Task: estimate the r2SCAN's bands fitted to HSE06's (with spin-orbit coupling) result for orthorhombic CsCuO (space group Cmcm, no. 63) (temperature: 900, bands: hse06, carriers: electrons, doping: 19).
Answer: HSE06+SOC band gap of the bands used 2.25 eV

Q: What does r2SCAN's bands fitted to HSE06's (with spin-orbit coupling) give for rhombohedral ScSbTe3 (space group R3m, no. 160) (temperature: 600, bands: hse06, carriers: holes, doping: 19)?
A: The HSE06+SOC band gap of the bands used is 0.38 eV.

Q: What does r2SCAN's bands fitted to HSE06's (with spin-orbit coupling) give for trigonal Y2ScN3 (space group P-3m1, no. 164)?
A: The HSE06+SOC band gap of the bands used is 0.97 eV.

Q: What does r2SCAN's bands fitted to HSE06's (with spin-orbit coupling) give for rhombohedral Na6LaSb3 (space group R-3m, no. 166)?
A: The HSE06+SOC band gap of the bands used is 0.52 eV.